DFT results

Task: estimate the r2SCAN+U result for KZnCrF6 [P-31c].
Answer: V/N 15 Å3/atom